First-principles data

We ran PET-OMat-S (machine-learned potential) on Ti3CN2 in Immm and found that its volume of the conventional unit cell is 117.7 Å³ and its number of atoms in the cell is 12.

We ran HSE06 on Pb2YSbO6 in Fm-3m and found that its volume of the unit cell is 576.0 Å³ and its number of atoms in the cell is 40.

We ran PET-OMat-S (machine-learned potential) on gamma-Co$_{2}$O$_{4}$Si and found that its unit cell volume is 550.5 Å³ and its number of formula units Z is 8.

When Rh$_{2}$Ru$_{3}$Sc$_{6}$ in Immm, #71 is calculated with r²SCAN+SOC, the cell volume V is 389.1 Å³ and the number of formula units Z is 2.